First-principles data

ZrHf7O16 (space group P1), Hf–Zr antisite pair, charge: 0 by DFT-r2SCAN -> energy to exchange two nearby atoms 0.00 eV
NiCa2N2 (space group I4/mmm), Ca–Ni antisite pair, charge: 0 by DFT-r2SCAN (remark: ends as another defect, in which an exchanged atom lies far from the site that it was given) -> energy to exchange two nearby atoms 4.29 eV
Zr2InN (space group P63/mmc), In and Zr on each other's sites, charge: 0 by DFT-r2SCAN -> energy to exchange two nearby atoms 3.72 eV
alpha-lead(II) oxide (space group P4/nmm), O–Pb antisite pair, charge: 0 by r2SCAN+rVV10 (remark: ends as another defect, in which an exchanged atom lies far from the site that it was given) -> energy to exchange two nearby atoms 6.25 eV